| Crystal | Space group | Method | Remark | Net moment per formula unit [μB] |
|---|---|---|---|---|
| ScInN₂ | R-3m | r²SCAN+rVV10 | - | 0.00 |
| Ni₃RuCo₄Si₃Ge | Pm | HSE06 | another spin order may be lower | 6.29 |
| Ni₃Ge₂ | P-6m2 | PBEsol | - | 0.00 |
| ScZr₂N₃ | P6₃mc | r2SCAN | - | 0.00 |
| cubic Laves phase YCo2 | Fd-3m | r2SCAN | - | 2.00 |
| CoCu | Pm-3m | HSE06 | another spin order may be lower | 2.25 |
| RbIn(SeO4)2 | R-3 | HSE06 | - | 0.00 |
| InCrO₄Cl | P4/n | r²SCAN+rVV10 | - | 0.00 |
| Ba₅As₃ | P6₃/mcm | r2SCAN | the magnetic order is undecided | 1.00 |
| CoAu₂AgIn | P3m1 | HSE06 | another spin order may be lower | 2.04 |
| HfMnCu₄Ga₂ | P4/mmm | PBEsol | another spin order may be lower | 3.71 |
| Sc7Rh3 | P63mc | r2SCAN | - | 0.3 |
| CaEuGeAs2 | Cm | PBEsol | another spin order may be lower | 6.92 |
| SiN₂O₇ | P1 | r²SCAN+rVV10 | the magnetic order is undecided | 0.00 |
| chalcopyrite lithium indium telluride | - | r²SCAN+rVV10 | - | 0.00 |
| Fe₂WO₆ | P4₂/mnm | r²SCAN+U | - | 0.00 |